With r2SCAN, we obtain for Nb2FeCo3 (P6_3/mmc, #194) a unit cell volume of 157.6 Å³ and a number of formula units Z of 2.
Calculations on Ag2HfTiO5 (Cmm2, #35) with r2SCAN yield a unit cell volume (108 atoms) of 1484 Å³.
Calculations on Na2Pt9Tl8 (P6/mmm, #191) with r2SCAN yield a unit cell volume (19 atoms) of 394.6 Å³.
With PET-OMat-S (machine-learned potential), we obtain for Pt5Rh2Al7 (Cmmm) a unit cell volume (Z = 2) of 402.0 Å³.